First-principles data

Task: estimate the DFT (PBEsol) result for substitutional Ca on the La site in FeLa (space group R-3m) (site fraction 1/14).
Answer: density of electronic states g(E) within roughly 0.4 eV on either side of the Fermi level 1.214 states/eV per atom, spin polarization near the Fermi level -4.91 %, net spin magnetic moment per cell 16.59 μB and highest spin magnetic moment among all atomic sites 1.218 μB

Q: What does r2SCAN meta-GGA give for Zn3(BO3)(PO4) (space group Cm) (remark: signs depend on the cell's orientation)?
A: The nonlinear optical coefficient d<sub>11</sub> is -0.77 pm/V, the nonlinear optical coefficient d<sub>13</sub> is 0.62 pm/V, the nonlinear optical coefficient d<sub>31</sub> is -0.35 pm/V, the nonlinear optical coefficient d<sub>33</sub> is -0.22 pm/V, the nonlinear optical coefficient d<sub>32</sub> is 0.19 pm/V and the nonlinear optical coefficient d<sub>12</sub> is 0.18 pm/V.

Task: estimate the r2SCAN meta-GGA result for crystalline Lu on top of Al<sub>2</sub>O<sub>3</sub> (remark: a learned potential made the glass).
Answer: Φ<sub>m</sub> of the separated electrode 3.176 eV and ideal work of separation with unrelaxed surfaces 5.304 J m-2

Q: What does r²SCAN+U+rVV10 give for MnTl<sub>2</sub>CsCl<sub>5</sub> (space group I4/mcm)?
A: The V<sub>zz</sub>(Cs) is -1.70 ×10²¹ V/m², the η<sub>Q</sub>(Cs) is 0.00, the absolute value of eQV_zz/h at the cesium nucleus is 0.141 MHz, the maximum cesium nuclear quadrupole resonance (NQR) frequency is 0.030 MHz, the V<sub>zz</sub>(Tl) is -8.04 ×10²¹ V/m² and the η<sub>Q</sub>(Tl) is 0.38.

Task: estimate the r²SCAN+rVV10 with HSE06 band edges result for ScNbO<sub>4</sub> (010)/BeSiN<sub>2</sub> (010).
Answer: valence band offset of ScNbO<sub>4</sub> with respect to BeSiN<sub>2</sub> -0.82 eV and conduction band offset of ScNbO<sub>4</sub> with respect to BeSiN<sub>2</sub> -2.18 eV

Q: What does r2SCAN meta-GGA give for ZnIrLa<sub>4</sub> (space group F-43m)?
A: The n(Zn 3d) per atom summed over filled states is 10 and the zinc 3d band centre (filled states only, Fermi level at zero) is -6.90 eV.

Q: What does r2SCAN meta-GGA give for AlGaMgGe (space group Pm)?
A: The V<sub>zz</sub>(Ge) is -12.3 ×10²¹ V/m², the η<sub>Q</sub>(Ge) is 0.55, the absolute value of eQV_zz/h at the germanium nucleus is 58.2 MHz and the maximum germanium nuclear quadrupole resonance (NQR) frequency is 9.46 MHz.

Task: estimate the r2SCAN meta-GGA result for Ir<sub>2</sub>LaSi (space group Cmcm).
Answer: unscreened plasma energy of the conduction electrons 2.87 eV, minimum unscreened plasma energy over polarizations 2.25 eV, lowest plasmon energy 15.52 eV, percentage of solar radiation absorbed by an opaque slab 47 %, T<sub>vis</sub> of a 10 nm film 21 % and width of the hyperbolic frequency range 0.00 eV

Q: What does r²SCAN+rVV10 give for C<sub>14</sub>H<sub>12</sub>Cl<sub>2</sub>N<sub>2</sub>O<sub>2</sub>Os (space group C2/c)?
A: The conduction-band effective mass is 2.40 m_0.

Task: estimate the r²SCAN+rVV10 with HSE06 band edges result for substitutional Sb on the Se site in β-GaSe (under the most favorable growth conditions for the defect).
Answer: formation energy with the Fermi level at midgap 0.64 eV

Task: estimate the r²SCAN+rVV10 shifted to the HSE06 gap result for (NH<sub>4</sub>)<sub>2</sub>CdNi(SCN)<sub>6</sub> (space group P2<sub>1</sub>/c).
Answer: n (E ∥ b, λ = 589 nm) 1.84, index of refraction at 589 nm for light polarized 13° from the c-axis 1.86 and RI at 589 nm (vibration direction 19° from a) 2.01

Q: What does WC give for Sr2MgSe3 (space group Immm) (on the lattice of Ca2MgSe3)?
A: The strong-absorption edge at α = 10 × 10⁴ cm⁻¹ is 2.856 eV, the 589 nm reflectivity is 23.13 %, the n at 589 nm is 2.853, the extinction coefficient k at 589 nm is 0.000, the n at 193 nm is 2.386 and the extinction coefficient k at 193 nm is 2.047.

Task: estimate the r2SCAN meta-GGA result for CsCdSb (space group P4/nmm) (on the lattice of CsCdAs).
Answer: density of electronic states g(E) within roughly 0.2 eV on either side of the Fermi level 0.051 states/eV per atom

Q: What does r2SCAN meta-GGA give for ZrRh2Zn (space group Fm-3m)?
A: The L* is 70, the CIELAB a* is 12, the CIELAB b* (+ yellow, − blue) is -9 and the chroma C* is 15.

Task: estimate the r2SCAN meta-GGA result for Mg<sub>12</sub>La (space group I4/mmm).
Answer: imaginary part of the dielectric constant due to interband transitions at 0.5 eV 87, imaginary part of the dielectric constant due to interband transitions at 0.75 eV 67, imaginary part of the dielectric constant due to interband transitions at 1 eV 61, imaginary part of the dielectric constant due to interband transitions at 1.25 eV 61, imaginary part of the dielectric constant due to interband transitions at 1.5 eV 43 and imaginary part of the dielectric constant due to interband transitions at 2 eV 17

Q: What does r²SCAN+rVV10 give for GdGaO<sub>3</sub> (110) covered by BeO (0001)A?
A: The work of separation W<sub>sep</sub> is 2.10 J m-2, the smallest cross-interface atomic separation is 1.63 Å and the interface dipole is 0.93 eV.

Q: What does r²SCAN+rVV10 give for SnLa<sub>4</sub>SbS<sub>2</sub> (space group P2/m)?
A: The nearest-neighbour La–S distance is 3.04 Å, the nearest-neighbour La–Sn distance is 3.17 Å and the nearest-neighbour La–Sb distance is 3.19 Å.

Task: estimate the r²SCAN+rVV10 result for SnTe<sub>3</sub> (space group Cmcm).
Answer: wavelength at the reflectance minimum 680 nm and reflectivity at the bottom of the spectral dip 61 %

Task: estimate the r²SCAN+rVV10 result for ThSiTe (space group I4/mmm).
Answer: B<sub>0</sub> 81 GPa

Task: estimate the r²SCAN+D3(BJ) result for Sr<sub>3</sub>SSe<sub>2</sub> (space group P-3m1) (pressure: 2 GPa).
Answer: minimum optical phonon frequency ω<sub>min</sub> at the Γ point (imaginary modes negative) 88.40 cm-1, average high-frequency dielectric constant 4.674, polarization-averaged long-wavelength refractive index 2.162 and double refraction (n<sub>e</sub> − n<sub>o</sub>) -0.002

Q: What does r2SCAN meta-GGA give for Cu<sub>3</sub>RhY<sub>4</sub> (space group Pmm2)?
A: The Y 4d partial density of states at the Fermi level per eV per Y atom is 0.83, the Rh 4d partial density of states at the Fermi level per eV per Rh atom is 0.20 and the Cu 3d partial density of states at the Fermi level per eV per Cu atom is 0.069.

Task: estimate the r²SCAN with HSE06 band edges result for antisite vanadium on the Ca sublattice in VCa<sub>2</sub>O<sub>4</sub>Cl (space group Pbcm) (4d position, fractional coordinates 0.36, 0.53, 0.25, optimal growth conditions for forming this defect).
Answer: formation energy E<sub>f</sub> of the defect with charge +3 for a Fermi level at the top of the valence band -2.69 eV, formation energy E<sub>f</sub> of the defect with charge +2 for a Fermi level at the top of the valence band -2.35 eV, formation energy E<sub>f</sub> of the defect with charge +1 for a Fermi level at the top of the valence band -0.97 eV, formation energy E<sub>f</sub> of the defect with charge 0 for a Fermi level at the top of the valence band 1.89 eV and formation energy E<sub>f</sub> of the defect with charge -1 for a Fermi level at the top of the valence band 6.14 eV

Q: What does r²SCAN with HSE06 band edges give for a missing Te atom in Pr<sub>2</sub>O<sub>2</sub>Te (space group I4/mmm) (under the most favorable growth conditions for the defect) (remark: further charges may be stable)?
A: The formation energy E<sub>f</sub> of the defect with charge +2 for a Fermi level at the top of the valence band is -3.38 eV, the formation energy E<sub>f</sub> of the defect with charge +1 for a Fermi level at the top of the valence band is -1.72 eV and the formation energy E<sub>f</sub> of the defect with charge 0 for a Fermi level at the top of the valence band is 0.38 eV.

Q: What does r2SCAN meta-GGA give for Al<sub>3</sub>Au<sub>4</sub>Cu (space group I4/mmm)?
A: The resistivity–mean free path product along the worst axis is 16.7 ×10⁻¹⁶ Ω m².

Q: What does r²SCAN + SOC give for free carriers (electrons) in ilmenite-type SnTiO<sub>3</sub> (remark: The undoped crystal's own electrons and holes change the coefficient by 10 μV/K or more up to 10¹⁸ per cm³ at 900 K, and the second set's often at heavier doping and lower temperature too. Those values hang on the gap, and on giving electrons and holes the same relaxation time. r2SCAN usually makes a gap too narrow. HSE06 gives these bands a gap of 1.88 eV)?
A: The peak τ-scaled power factor σS²/τ at room temperature is 32 ×10¹⁰ W/(m K² s), the peak τ-scaled power factor σS²/τ at 600 K is 40 ×10¹⁰ W/(m K² s) and the peak τ-scaled power factor σS²/τ at 900 K is 44 ×10¹⁰ W/(m K² s).

Task: estimate the SevenNet-0 (machine-learned potential) result for Nb8AsP7 (space group Cmm2) (at 3 GPa) (remark: without LO-TO splitting).
Answer: top zone-centre optical mode 339 cm-1

Task: estimate the r²SCAN+rVV10 with HSE06 band edges result for a missing S atom in GaIn<sub>2</sub>BiS<sub>6</sub> (space group P2<sub>1</sub>/m) (2e (0.01, 0.25, 0.78)) (remark: further charges may be stable).
Answer: 300 K emission peak width (FWHM) for capture of a CBM electron by the +1 charge state 0.43 eV

Task: estimate the r2SCAN meta-GGA result for the epsilon-Al<sub>8</sub>Fe<sub>5</sub>(100) surface (top layer 4 Al, then 2 Fe).
Answer: Al surface-atom displacement along the outward normal, referenced to the slab center -0.09 Å

Q: What does HSE06 hybrid DFT give for a defect pair of a missing La atom and substitutional Al on the La site in hexagonal La<sub>2</sub>O<sub>3</sub> (space group P-3m1) (remark: Al_La–v_La can rearrange into a lower defect)?
A: The binding energy of the complex (energy cost of separating the pair) for Al<sub>La</sub><sup>0</sup> + v<sub>La</sub><sup>3-</sup> → (Al<sub>La</sub>–v<sub>La</sub>)<sup>3-</sup> is 0.26 eV.

Task: estimate the r2SCAN meta-GGA result for the NbZrN<sub>2</sub>(20-23) surface (space group P6<sub>3</sub>/mmc).
Answer: E<sub>surf</sub> 1.71 J m-2

Q: What does PBEsol+DMFT give for NiGeO<sub>2</sub> (space group P4/nmm)?
A: The maximum dynamically screened moment of a d shell in the paramagnetic state is 1.820 μB and the largest unscreened (instantaneous) d-shell local moment is 1.871 μB.

Task: estimate the r2SCAN meta-GGA result for PbSr<sub>3</sub>F<sub>8</sub> (space group I4/mmm).
Answer: ΔE<sub>hull</sub> 0.0 meV atom⁻¹, atomisation energy per atom 5.09 eV atom⁻¹, calculated density 5.23 g/cc and formation energy per atom including spin-orbit coupling -3.789 eV atom⁻¹